Computed values

[r2SCAN] monoclinic Pt3MgB (C2, No. 5): volume of the unit cell (Z = 4) = 280.8 Å³, volume per atom = 14.04 Å³
[r2SCAN] rhombohedral Co3HfB2 (R-3m, No. 166): volume of the unit cell (hexagonal axes, Z = 9) = 535.7 Å³